DFT results

Task: estimate the r²SCAN result for Al2GeLa2S8 (Cmc2_1).
Answer: stiffness coefficient c44 18.6 GPa, stiffness coefficient c55 23.3 GPa and stiffness coefficient c66 34.6 GPa

Q: What does r²SCAN give for Ba3CaGe2 (Ibam)?
A: The stiffness coefficient c11 is 29.2 GPa, the stiffness coefficient c12 is 18.7 GPa, the stiffness coefficient c13 is 6.8 GPa, the stiffness coefficient c22 is 48.4 GPa, the stiffness coefficient c23 is 19.5 GPa and the stiffness coefficient c33 is 41.1 GPa.

Task: estimate the r²SCAN+rVV10 result for Ca5SrTe6 (C2/m).
Answer: stiffness coefficient c11 74.1 GPa, stiffness coefficient c12 20.6 GPa, stiffness coefficient c13 27.5 GPa, stiffness coefficient c22 74.1 GPa, stiffness coefficient c23 27.5 GPa and stiffness coefficient c33 67.1 GPa

Task: estimate the r²SCAN result for Rh2Sn4Zn (R-3m).
Answer: stiffness coefficient c11 126 GPa, stiffness coefficient c12 73.0 GPa, stiffness coefficient c13 62.5 GPa, stiffness coefficient c33 179 GPa, stiffness coefficient c44 31.9 GPa and stiffness coefficient c14 -6.6 GPa

Task: estimate the r²SCAN+rVV10 result for BrNdS (P2_1/c).
Answer: stiffness coefficient c11 60.0 GPa, stiffness coefficient c12 38.0 GPa, stiffness coefficient c13 27.0 GPa, stiffness coefficient c22 107 GPa, stiffness coefficient c23 26.4 GPa and stiffness coefficient c33 73.9 GPa

Q: What does r²SCAN give for Rh4GeSb3 (Pm)?
A: The stiffness coefficient c11 is 235 GPa, the stiffness coefficient c12 is 148 GPa, the stiffness coefficient c13 is 111 GPa, the stiffness coefficient c22 is 215 GPa, the stiffness coefficient c23 is 109 GPa and the stiffness coefficient c33 is 200 GPa.

Task: estimate the r²SCAN result for Na5GeAs3 (P21/c).
Answer: stiffness coefficient c44 15.9 GPa, stiffness coefficient c55 16.5 GPa, stiffness coefficient c66 20.7 GPa, stiffness coefficient c15 -2.0 GPa, stiffness coefficient c25 1.1 GPa and stiffness coefficient c35 5.1 GPa

Task: estimate the r²SCAN result for Al3Sc12Y (P4/mmm).
Answer: stiffness coefficient c11 90.0 GPa, stiffness coefficient c12 43.3 GPa, stiffness coefficient c13 43.0 GPa, stiffness coefficient c33 105 GPa, stiffness coefficient c44 49.1 GPa and stiffness coefficient c66 50.0 GPa

Q: What does r²SCAN give for Ge4N6Sr11 (P4/nbm)?
A: The stiffness coefficient c11 is 90.1 GPa, the stiffness coefficient c12 is 30.3 GPa, the stiffness coefficient c13 is 27.3 GPa, the stiffness coefficient c33 is 74.7 GPa, the stiffness coefficient c44 is 33.6 GPa and the stiffness coefficient c66 is 42.4 GPa.

Task: estimate the r²SCAN result for Ga3Sc2Sn3 (Pmmm).
Answer: stiffness coefficient c11 101 GPa, stiffness coefficient c12 60.3 GPa, stiffness coefficient c13 53.6 GPa, stiffness coefficient c22 90.7 GPa, stiffness coefficient c23 64.7 GPa and stiffness coefficient c33 94.2 GPa

Q: What does r²SCAN give for AgCuGa4 (P4/mmm)?
A: The stiffness coefficient c11 is 119 GPa, the stiffness coefficient c12 is 48.3 GPa, the stiffness coefficient c13 is 66.7 GPa, the stiffness coefficient c33 is 98.4 GPa, the stiffness coefficient c44 is 37.2 GPa and the stiffness coefficient c66 is 19.1 GPa.

Q: What does r²SCAN+rVV10 give for AgZnInSe3 (Cm)?
A: The stiffness coefficient c44 is 20.8 GPa, the stiffness coefficient c55 is 17.8 GPa, the stiffness coefficient c66 is 11.7 GPa, the stiffness coefficient c15 is -1.6 GPa, the stiffness coefficient c25 is -5.2 GPa and the stiffness coefficient c35 is 7.1 GPa.

Task: estimate the r²SCAN result for AuScZn4 (P6/mmm).
Answer: stiffness coefficient c11 191 GPa, stiffness coefficient c12 71.3 GPa, stiffness coefficient c13 62.1 GPa, stiffness coefficient c33 160 GPa and stiffness coefficient c44 24.5 GPa

Q: What does r²SCAN+rVV10 give for K2Te2Zn (Ibam)?
A: The stiffness coefficient c44 is 4.5 GPa, the stiffness coefficient c55 is 9.9 GPa and the stiffness coefficient c66 is 7.1 GPa.

Q: What does r²SCAN give for C8Sr (P6/mmm)?
A: The stiffness coefficient c11 is 704 GPa, the stiffness coefficient c12 is 86.6 GPa, the stiffness coefficient c13 is 27.6 GPa, the stiffness coefficient c33 is 109 GPa and the stiffness coefficient c44 is 13.3 GPa.

Task: estimate the r²SCAN+rVV10 result for ClNSi (Pca2_1).
Answer: stiffness coefficient c44 14.6 GPa, stiffness coefficient c55 83.7 GPa and stiffness coefficient c66 6.5 GPa

Q: What does r²SCAN give for Ba3O5SSc2 (P4/mmm)?
A: The stiffness coefficient c11 is 173 GPa, the stiffness coefficient c12 is 85.2 GPa, the stiffness coefficient c13 is 50.6 GPa, the stiffness coefficient c33 is 110 GPa, the stiffness coefficient c44 is 28.5 GPa and the stiffness coefficient c66 is 77.6 GPa.

Task: estimate the r²SCAN+rVV10 result for LaScTe3 (Pnma).
Answer: stiffness coefficient c44 17.2 GPa, stiffness coefficient c55 32.1 GPa and stiffness coefficient c66 33.4 GPa

Q: What does r²SCAN give for ordered Hf0.5Ti0.5CoIrAl (P-4m2)?
A: The stiffness coefficient c11 is 351 GPa, the stiffness coefficient c12 is 98.5 GPa, the stiffness coefficient c13 is 156 GPa, the stiffness coefficient c33 is 296 GPa, the stiffness coefficient c44 is 126 GPa and the stiffness coefficient c66 is 73.7 GPa.

Task: estimate the r²SCAN+rVV10 result for AlGaInSb3 (Imm2).
Answer: stiffness coefficient c11 96.3 GPa, stiffness coefficient c12 21.8 GPa, stiffness coefficient c13 39.0 GPa, stiffness coefficient c22 97.0 GPa, stiffness coefficient c23 40.0 GPa and stiffness coefficient c33 79.8 GPa

Task: estimate the r²SCAN result for Ru6YZr5 (Cmmm).
Answer: stiffness coefficient c44 64.0 GPa, stiffness coefficient c55 64.3 GPa and stiffness coefficient c66 119 GPa

Task: estimate the r²SCAN+rVV10 result for K2Li2CeSe4 (C2/m).
Answer: stiffness coefficient c11 64.6 GPa, stiffness coefficient c12 14.8 GPa, stiffness coefficient c13 18.1 GPa, stiffness coefficient c22 69.0 GPa, stiffness coefficient c23 18.0 GPa and stiffness coefficient c33 49.0 GPa

Task: estimate the r²SCAN result for Al3CaCu (I4mm).
Answer: stiffness coefficient c11 133 GPa, stiffness coefficient c12 26.8 GPa, stiffness coefficient c13 58.7 GPa, stiffness coefficient c33 109 GPa, stiffness coefficient c44 48.8 GPa and stiffness coefficient c66 47.6 GPa

Q: What does r²SCAN give for Ca2PtY (Amm2)?
A: The stiffness coefficient c11 is 83.5 GPa, the stiffness coefficient c12 is 37.4 GPa, the stiffness coefficient c13 is 20.2 GPa, the stiffness coefficient c22 is 66.0 GPa, the stiffness coefficient c23 is 22.6 GPa and the stiffness coefficient c33 is 39.7 GPa.